Computed values

TiIr1.5Pt1.5 [Pm-3m], random-alloy phase / DFT (r2SCAN) / formation energy per atom -0.87 eV/atom
Ca2MgIrO6 [C2/m] / DFT (r2SCAN) / size of the Mg NMR quadrupolar coupling CQ 1.72 MHz / highest nuclear quadrupole resonance frequency of magnesium 0.476 MHz
TiTaMnNi [F-43m], +1% (001) biaxial strain, out-of-plane dimension fixed / hybrid DFT (HSE06) / D(E) averaged from about 0.2 eV below to about 0.2 eV above EF 0.861 states/eV per atom / mean Fermi velocity ⟨vF⟩ 3.372 10⁵ m/s / strain energy per atom 3.749 meV atom⁻¹ / average in-plane stress (tensile positive) 4.400 GPa
InAl3N3P [Pm] / SevenNet-0 (machine-learned potential) / formation energy per atom -0.71 eV/atom
hexagonal ReB2 [P63/mmc] / DFT (r2SCAN) / Vzz(Re) -31.9 ×10²¹ V/m² / (Vxx − Vyy)/Vzz at the Re site 0.00 / size of the Re NMR quadrupolar coupling CQ 1499 MHz / highest nuclear quadrupole resonance frequency of rhenium 450 MHz / Vzz(B) -0.61 ×10²¹ V/m² / (Vxx − Vyy)/Vzz at the B site 0.00
Cs6CrAs4 [P6_3mc] / r2SCAN+rVV10 / E above hull 36 meV atom⁻¹ / cohesive energy of the solid 2.38 eV/atom / D_calc 4.35 g/cm³
a-(SiO2)0.699(La2O3)0.205(TiO2)0.096 / a learned potential / mass density ρm 3.827 g/cm³ / atomic number density ρ0 67.514 atoms/nm³ / average cation coordination 5.144
cubic scandium(III) oxide [Ia-3], defect pair of substitutional N on the O site and substitutional Al on the Sc site / hybrid DFT (HSE06) (remark: shallow levels aren't counted) / lowest stable charge state q_min -1 e